{"compound": "cubic diamond (C)", "system": "based on the r2SCAN crystal structure", "measured": "smallest direct gap 7.4 eV (diamond, 300 K)", "method": "HLE17", "calculated lowest direct bandgap [eV]": 6.35}
{"compound": "L12 Mn3Ge", "space_group": "Pm-3m", "system": "dilute Ba solute", "method": "DFT-r2SCAN", "remark": "it replaces Mn", "E_sol at the solubility limit [eV]": 5.76, "volume change [Å³ per solute atom]": 37.8}
{"compound": "ordered In0.4Ga0.6P", "space_group": "Imm2", "system": "(100) in-plane biaxial strain of +1.6%", "measured": "In0.4Ga0.6P (alloy, F-43m): band gap 1.85 eV (approximate; 30-35 nm film made by In ion implantation of GaP(111) and annealing)", "method": "DD-RSH-CAM", "calculated E_g (direct) [eV]": 1.631}
{"compound": "MgFe(CO3)2", "space_group": "R-3", "method": "DFT-r2SCAN", "ΔE_f [eV per atom]": -1.82}
{"compound": "Cr46Rh7Al6", "space_group": "I4/mmm", "method": "DFT-r2SCAN", "remark": "the magnetic order is undecided", "maximum local magnetic moment [μB]": 2.61, "J_s [T]": 0.08, "magnitude of the spin polarization at the Fermi level [%]": 9}
{"compound": "Ti8Sn4ON3", "space_group": "P-3m1", "method": "DFT-r2SCAN", "Bader volume averaged over Ti sites [Å3]": 10.2, "Bader volume averaged over Sn sites [Å3]": 25.7, "Bader volume averaged over O sites [Å3]": 10.5, "Bader volume averaged over N sites [Å3]": 12.2}
{"compound": "TaVAl2", "space_group": "I4/mmm", "method": "DFT-r2SCAN", "L*": 78, "a* value": 4, "CIE 1976 b* coordinate": 4, "C*": 6}
{"compound": "TlGaSiF6", "space_group": "P3m1", "method": "DFT-r2SCAN", "NN Si–F separation [Å]": 1.69, "NN Ga–F separation [Å]": 2.54, "NN Tl–F separation [Å]": 2.86}
{"compound": "La2Ni9Zn", "space_group": "Cmmm", "method": "DFT-r2SCAN", "μ_La [μB]": -0.05}
{"compound": "Cu2(SeO3)2·H2O", "space_group": "P21/c", "method": "r2SCAN+U", "largest spin magnetic moment in an atom-centered sphere [μB]": 0.74, "energy by which the best altermagnetic configuration is favored over the best non-altermagnetic one [meV per magnetic atom]": -0.8}
{"compound": "Na4HClBr2", "space_group": "P2/m", "method": "PET-OMAD-S (machine-learned potential)", "lowest optical phonon frequency at Γ (imaginary shown as negative) [cm-1]": 28.78}
{"compound": "Ga2Sn", "space_group": "Fd-3m", "method": "DFT-r2SCAN", "unscreened Drude plasma energy [eV]": 10.64, "energy of the lowest plasmon mode [eV]": 13.42, "−Re(ε)/Im(ε) at a wavelength of 633 nm": 3.3, "fraction of incident sunlight absorbed by an opaque specimen [%]": 7, "visible transmittance T_vis at a film thickness of 10 nm [%]": 9, "interband ε_2 averaged over 800–2500 nm": 104}
{"compound": "LaCrCoSi2 (102) surface", "space_group": "P4/nmm", "method": "DFT-r2SCAN", "work function [eV]": 3.94}
{"compound": "Ta2Ni2Rh", "space_group": "P4/mbm", "method": "DFT-r2SCAN", "DOS at the Fermi level [per eV per atom]": 0.34}
{"compound": "Nb(S2)(P2S6)", "space_group": "Cmce", "system": "(111)-oriented surface, terminated by S over 2 S, from the bulk band edges", "method": "DFT-HSE06", "surface electron affinity (EA) [eV]": 3.84}
{"compound": "cubic TaN(100) deposited on cubic MgSe2(100)", "method": "r2SCAN+rVV10", "remark": "this method failed a lab check: work of separation", "work per unit area to separate the interface into two free surfaces [J m⁻²]": 1.28}